DFT results

crystal & symmetry & method & result \\
\hline
rock salt ZrC & Fm$\bar{3}$m & DFT (PBE) & cell volume 104.3 Å³; number of formula units Z 4 \\
monoclinic K$_{3}$Ca(CO$_{3}$)(PO$_{4}$) & P2$_{1}$/m & DFT (r2SCAN) & cell volume 399.1 Å³; number of formula units Z 2 \\
hexagonal Mg$_{3}$Pt$_{2}$PdGa$_{3}$ & P$\bar{6}$2m & DFT (PBEsol) & cell volume 149.8 Å³; number of formula units Z 1 \\
orthorhombic Sr$_{2}$ZrSnO$_{6}$ & Amm2 & SevenNet-0+D3(BJ) (machine-learned potential) & cell volume (20 atoms) 282.9 Å³ \\
orthorhombic ordered GaSb$_{0.5}$As$_{0.5}$ & Pmc2$_{1}$ & r2SCAN+rVV10 & cell volume 202.9 Å³; number of atoms in the cell 8; volume per atom 25.36 Å³ \\
tetragonal SiPb & I$\bar{4}$m2 & DFT (PBE) & cell volume (4 atoms) 98.16 Å³; volume per atom 24.54 Å³ \\
orthorhombic ordered Mg$_{0.5}$Cd$_{0.5}$Te & Pmc2$_{1}$ & DFT (r2SCAN) & cell volume 276.3 Å³; number of atoms in the cell 8 \\
tetragonal K$_{13}$Fe$_{17}$O$_{32}$ & I$\bar{4}$ & hybrid DFT (HSE06) & cell volume (124 atoms) 1983 Å³ \\
orthorhombic Mg$_{2}$Ge$_{2}$C$_{2}$SeS & Fmm2 & PET-MAD-S 1.6 (machine-learned potential) & cell volume 558.0 Å³; number of formula units Z 4 \\
orthorhombic Sr$_{2}$Au$_{3}$As & Imm2 & r2SCAN+rVV10 & cell volume 295.2 Å³; number of atoms in the cell 12 \\
rhombohedral LaScO$_{3}$ & R3c & DFT (r2SCAN) & cell volume (hexagonal axes) 400.2 Å³; number of formula units Z 6 \\
cubic Laves phase LaAl$_{2}$ & Fd$\bar{3}$m & mBEEF & cell volume 526.7 Å³; number of formula units Z 8 \\
monoclinic MgV$_{2}$O$_{6}$ & C2/m & DFT (r2SCAN) & cell volume (Z = 2) 232.9 Å³; volume per atom 12.94 Å³ \\
cubic AuO & F$\bar{4}$3m & DFT (r2SCAN) & cell volume (Z = 4) 128.9 Å³ \\
trigonal BaLaPd$_{2}$Sb$_{2}$ & P$\bar{3}$m1 & DFT (PBEsol) & cell volume (Z = 1) 161.1 Å³ \\
tetragonal PbSc$_{2}$ZrO$_{6}$ & I$\bar{4}$2m & MACE-MPA-0 (machine-learned potential) & cell volume (20 atoms) 257.3 Å³ \\
monoclinic Ba$_{2}$Ga$_{4}$Te$_{3}$Se$_{5}$ & Pm & DFT (LDA) & cell volume 410.7 Å³; number of atoms in the cell 14 \\
tetragonal Co$_{2}$FeGa & P4/mmm & MACE-MPA-0 (machine-learned potential) & cell volume 47.56 Å³; number of atoms in the cell 4 \\
bcc Na & - & rVV10 & cell volume (2 atoms) 70.44 Å³ \\
SiSb & Fm-3m & DFT (PBE) & cell volume (Z = 4) 180.3 Å³ \\
orthorhombic ZrPtSi & Pnma & DFT (PBEsol) & cell volume 192.8 Å³; number of formula units Z 4 \\
monoclinic Na$_{2}$GeS$_{3}$ & P2$_{1}$/c & r2SCAN+rVV10 & cell volume 546.5 Å³; number of atoms in the cell 24; volume per atom 22.77 Å³ \\
β-TiCl$_{3}$ & - & rev-vdW-DF2 & cell volume (8 atoms) 189.0 Å³; volume per atom 23.63 Å³ \\
rhombohedral NaGdSSe & R3m & DFT (PBEsol) & cell volume (hexagonal axes) 287.4 Å³; number of formula units Z 3 \\